Calculations on a (101)-oriented surface of Ge1 Sb1 Ti1 (space group P4/nmm) (Sb-terminated, with Ge beneath) with r²SCAN yield a surface energy of 1.1 J/m^2.

With r2SCAN+SOC, we obtain for Co2Pd2Pt (space group Immm) an orbital magnetic moment of cobalt with spins along the b axis of 0.095 μ_B and a Co orbital moment for magnetization along the c axis of 0.083 μ_B.

With PBEsol, we obtain for Cu1 Na5 O2 Te1 (space group P4/mmm) a G_Hill of 15.89 GPa, a Young's modulus (Voigt–Reuss–Hill average) of 41.32 GPa, an elastic constant C11 of 62.80 GPa, an elastic constant C12 of 12.50 GPa and an elastic constant C13 of 23.73 GPa.

With r²SCAN, we obtain for an aluminum-on-silicon substitution (site 1 of 2) in C2 Hf1 Si1 (space group P6_3mc) (x_Al = 8.33%) (remark: doubtful: the k-mesh, or the interpolation on it, may be too coarse) a cell spin magnetic moment of 0.374 μ_B and a max. atomic spin moment ms of 0.027 μ_B.

With r²SCAN, we obtain for C1 S2 Sc4 (space group Cmmm) a real part of the dielectric constant at a wavelength of 633 nm of 2.0 and an imaginary part of the dielectric constant at a wavelength of 633 nm of 7.2.

Calculations on a pair made of an aluminum-on-indium substitution and a magnesium-on-indium substitution in bixbyite indium oxide (space group Ia-3) with HSE06 (remark: the host may rearrange around Al_In–Mg_In(+2); the host may rearrange around Mg_In(+1)) yield a pairing energy (Fermi level at the host's own trapped hole's level, positive if bound) of 0.08 eV.

With r2SCAN+rVV10, we obtain for Cs1 Np2 Se6 (space group C2/m) a net magnetization of 0.8 Bohr magnetons per atom.

With r²SCAN, we obtain for C1 Co1 Y2 Zn1 (space group P4/mmm) (remark: The state that began with all its spins parallel has lost its moments, and lies 50 meV per spin above this order in r2SCAN, which is far less than parallel spins do in the model. So its spins don't follow the model, and none of these values can be relied on) a Néel point of 197 K, a magnetic transition temperature (MFA) of 460 K and a spin wave (SW) bandwidth WSW of 456 meV.

With PBEsol, we obtain for Hg3 Pb2 S2 Te3 (space group Imm2) (6 GPa) a near-Fermi-level density of states (DOS, window half-width ≈ 0.2 eV) of 0.298 states/eV per atom.

With r2SCAN+SOC, we obtain for hole carriers in Ag1 P3 Se6 (space group C2) (remark: The undoped crystal's own electrons and holes change the coefficient by 10 μV/K or more up to 10¹⁸ per cm³ at 900 K, and the second set's often at heavier doping and lower temperature too. Those values hang on the gap, and on giving electrons and holes the same relaxation time. r2SCAN usually makes a gap too narrow. HSE06 gives these bands a gap of 1.38 eV) a thermopower S with 1e+18 carriers/cm³ at 300 K of 459 μV K⁻¹, a thermopower S with 1e+19 carriers/cm³ at 300 K of 266 μV K⁻¹, a thermopower S with 1e+20 carriers/cm³ at 300 K of 110 μV K⁻¹ and a thermopower S with 1e+21 carriers/cm³ at 300 K of 51 μV K⁻¹.

With r²SCAN, we obtain for a (110)-oriented surface of Cl6 Fr2 In1 Sc1 (space group Fm-3m) (thickness t = 15.4 Å) a surface IP of 6.0 eV.

With r2SCAN+rVV10, we obtain for As1 Ba3 P1 (space group Cmmm) a Ba 5p electron count per atom (filled states) of 6.0, an occupied Ba 5p band center relative to the valence band maximum of -13.68 eV, an As 4s electron count per atom (filled states) of 1.8, an occupied As 4s band center relative to the valence band maximum of -9.21 eV, an As 4p electron count per atom (filled states) of 4.9 and an occupied As 4p band center relative to the valence band maximum of -1.24 eV.